| Compound | Space group | System | Functional | Remark | Energy of formation [eV] |
|---|---|---|---|---|---|
| MnFe2Ge3 | Cmmm, No. 65 | neutral Ge vacancy, Wyck. 2b, frac. coords. 0.5 0 0, Ge-rich environment | r2SCAN meta-GGA | - | 1.97 |
| LaY7O12 | C2/c, No. 15 | neutral O vacancy, 8f site at (0.13, 0.36, 0.03), O-rich conditions | r2SCAN meta-GGA | - | 6.93 |
| ScPtPdZn | I-4m2, No. 119 | neutral Pd-on-Sc antisite defect, 32-atom cell, μi = μi(pure element) | DFT (PBEsol) | - | 1.58 |
| ordered Ga0.5Al0.5P0.75As0.25 | Pm, No. 6 | neutral Al vacancy (next to 2 As and 2 P), 32-atom cell, μi = μi(pure element) | r2SCAN meta-GGA | - | 4.80 |
| CaMg6ZnO8 | P4/mmm, No. 123 | neutral Mg vacancy (site 3 of 3), 32-atom cell, μi = μi(pure element) | r2SCAN meta-GGA | - | 8.44 |
| Ti2Ir2In | P4/mbm, No. 127 | neutral Ti-on-In antisite defect, 30-atom cell, μi = μi(pure element) | PET-OMat-S (machine-learned potential) | - | -0.10 |
| KInTe2 | I4/mcm, No. 140 | neutral Te-on-In antisite defect, 32-atom cell, μi = μi(pure element) | HSE06 hybrid DFT | doubtful: it includes the strain energy of another functional's geometry | 2.76 |
| ordered LaAu2In0.5Ga1.5 | P-4m2, No. 115 | neutral Au vacancy (site 3 of 3), 30-atom cell, μi = μi(pure element) | mBEEF | doubtful: it includes the strain energy of another functional's geometry | 2.07 |
| Cs5U2S4ICl8 | Immm, No. 71 | neutral Cs vacancy, under Cs-rich growth conditions, 2a site at x = 0, y = 0, z = 0 | r2SCAN+rVV10 | - | 3.99 |
| SrAuZn3 | I4mm, No. 107 | neutral Sr vacancy, 25-atom cell, μi = μi(pure element) | r2SCAN meta-GGA | - | 3.18 |
| Ba3ZnSb2O9 | P63/mmc | neutral O vacancy, O-rich | r2SCAN meta-GGA | - | 3.32 |
| ordered TiCoNiGa0.5Al0.5 | P-4m2, No. 115 | neutral Co-on-Ti antisite defect (site 2 of 2), 32-atom cell, μi = μi(pure element) | r2SCAN meta-GGA | - | 2.17 |
| Ag3Ga2AlSe6 | I-4 | neutral Ga vacancy, site 2d at 0 0.5 0.75, Ga-rich | r2SCAN meta-GGA | - | 3.93 |
| RbNaSe | P4/nmm | neutral Na-on-Rb antisite, 24-atom cell, from the pure elements | r2SCAN meta-GGA | - | 0.62 |
| Zr8C4O3 | C2/m, No. 12 | neutral O vacancy (site 1 of 2), 30-atom cell, μi = μi(pure element) | HSE06 hybrid DFT | doubtful: it includes the strain energy of another functional's geometry | 4.84 |
| TiCu6GeSe8 | I-4m2, No. 119 | neutral Se vacancy (next to 3 Cu and 1 Ti), 32-atom cell, μi = μi(pure element) | PET-OMAD-S (machine-learned potential) | - | 2.14 |